First-principles data

- scheelite-type calcium selenate, v_{O} center, reservoirs: phases into which the host would decompose: r²SCAN with HSE06 band edges (remark: further charges may be stable) defect formation energy of the +2 charge state for EF at the valence band edge -2.61 eV, defect formation energy of the +1 charge state for EF at the valence band edge -0.92 eV, defect formation energy of the 0 charge state for EF at the valence band edge 0.60 eV
- ordered Mg0.75Hg0.25Te in P-43m, no. 215, H_{i} center, under the most favorable growth conditions for the defect: r²SCAN+rVV10 with HSE06 band edges defect formation energy of the +1 charge state for EF at the valence band edge 0.55 eV, defect formation energy of the -1 charge state for EF at the valence band edge 3.19 eV
- MgGeTeO6 in P-31c, O vacancy, in equilibrium with the phases into which the crystal would decompose: r²SCAN with HSE06 band edges (remark: further charges may be stable) defect formation energy of the +2 charge state for EF at the valence band edge -1.80 eV, defect formation energy of the +1 charge state for EF at the valence band edge 0.04 eV, defect formation energy of the 0 charge state for EF at the valence band edge 2.29 eV
- RbIO4 in I41/a, Ca on Rb's site, in equilibrium with the phases into which the crystal would decompose: r²SCAN with HSE06 band edges (remark: further charges may be stable) defect formation energy of the +1 charge state for EF at the valence band edge -2.10 eV
- Sr3(BO3)P in P6_3/mmc, no. 194, N_{O} center, under the most favorable growth conditions for the defect: r²SCAN with HSE06 band edges (remark: further charges may be stable) defect formation energy of the 0 charge state for EF at the valence band edge 1.36 eV, defect formation energy of the -1 charge state for EF at the valence band edge 2.43 eV
- In4Sn3O12 in P1, In on Sn's site, site 1a at 0.26 0.08 0.54, in the growth that favours it most: r²SCAN with HSE06 band edges defect formation energy of the +1 charge state for EF at the valence band edge 1.10 eV, defect formation energy of the 0 charge state for EF at the valence band edge 1.62 eV, defect formation energy of the -1 charge state for EF at the valence band edge 2.55 eV
- ordered Mg0.5Hg0.5Te in I-42d, no. 122, Li_{Hg} center, under the most favorable growth conditions for the defect: r²SCAN+rVV10 with HSE06 band edges (remark: further charges may be stable) defect formation energy of the +1 charge state for EF at the valence band edge 1.11 eV, defect formation energy of the 0 charge state for EF at the valence band edge 0.99 eV, defect formation energy of the -1 charge state for EF at the valence band edge 1.06 eV
- 2H-molybdenum disulfide, Mo_{i} center, under the most favorable growth conditions for the defect: r²SCAN+rVV10 with HSE06 band edges (remark: further charges may be stable) defect formation energy of the -3 charge state for EF at the valence band edge 8.33 eV
- Mg2TaN3 (magnesium tantalum nitride) in C2/m, no. 12, v_{Mg} center, Wyckoff position 2d (0, 0.5, 0.5), growth conditions most favorable for the defect: r²SCAN with HSE06 band edges defect formation energy of the +4 charge state for EF at the valence band edge 2.14 eV, defect formation energy of the -2 charge state for EF at the valence band edge 5.09 eV
- xenotime-type holmium arsenate, Ce_{Ho} center, under the most favorable growth conditions for the defect: r²SCAN with HSE06 band edges defect formation energy of the +1 charge state for EF at the valence band edge -2.91 eV, defect formation energy of the 0 charge state for EF at the valence band edge 0.31 eV, defect formation energy of the -1 charge state for EF at the valence band edge 6.13 eV, defect formation energy of the -2 charge state for EF at the valence band edge 11.12 eV, defect formation energy of the -3 charge state for EF at the valence band edge 17.11 eV
- Ba4RhSbO8 in Cmmm, no. 65, Rh_{Sb} center, under the most favorable growth conditions for the defect: r²SCAN with HSE06 band edges (remark: further charges may be stable) defect formation energy of the -2 charge state for EF at the valence band edge 2.93 eV
- Al2Ge2O7 in C2/c, no. 15, v_{Ge} center, under the most favorable growth conditions for the defect: r²SCAN with HSE06 band edges (remark: further charges may be stable) defect formation energy of the -4 charge state for EF at the valence band edge 21.49 eV